Rh2O3(II)-type Fe2O3, (100) surface plane, terminated by O over Fe, from the bulk band edges by r²SCAN+U -> surface electron affinity 4.0 eV; vs expt.: Fe2O3 (α, R-3c): surface electron affinity 4.5 eV